Calculated properties

Compound	Space group	System	Functional	Result
SnLaCa2N	P4/mmm	-	HSE06 hybrid DFT	calculated band gap including spin-orbit coupling 0.00 eV
SiSe0.5S1.5	Ibam	chemically disordered alloy	HSE06 hybrid DFT	calculated band gap including spin-orbit coupling 3.43 eV; calculated smallest direct gap 3.75 eV; calculated band-gap bowing 0.72 eV
IrCo2Sc5	I4/mcm	-	r2SCAN meta-GGA	calculated band gap including spin-orbit coupling 0.00 eV
Cu0.9Ag0.1InTe2	I-42d	random alloy	HSE06 hybrid DFT	calculated band gap including spin-orbit coupling 0.83 eV; calculated band-gap bowing 0.13 eV